Calculated properties

| compound | symmetry | system | functional | result |
|---|---|---|---|---|
| TiThGaBaN3 | Cmcm, no. 63 | - | r2SCAN | energy of formation -1.43 eV/atom |
| ScHfZnGa | P4mm | - | r2SCAN | reflectance (450 nm) 54 %; reflectance (550 nm) 59 %; reflectance (633 nm) 62 %; reflectance (650 nm) 62 % |
| InRuLa2 | Cmcm, no. 63 | - | r2SCAN | permittivity at 633 nm (ε1) 2.2; permittivity at 633 nm (ε2) 21 |
| ScPd6In | P4/mmm | - | r2SCAN | colour CIELAB (L*) 82; colour CIELAB (a*) -4; colour CIELAB (b*) -1; colour CIELAB (C*) 4 |
| Ti2Ba3O7 | Fmm2, no. 42 | - | r2SCAN | volume 14.4 Å³/atom |
| WCoSrO6 | C2, no. 5 | - | r2SCAN + spin-orbit coupling | orbital moments (spins along [−0.82 0 1], Co) 0.011 μB; orbital moments (spins along [1 0 0.73], Co) 0.028 μB |
| AlCuTeS | Cc, no. 9 | at 300 kelvin | r2SCAN | frequency below which heat is carried (50%) 35 cm-1; frequency below which heat is carried (90%) 58 cm-1 |
| TlGdSe2 | R-3m, no. 166 | (11-20) surface plane, film thickness 4.1 Å | PBEsol | surface energy 0.49 J/m2 |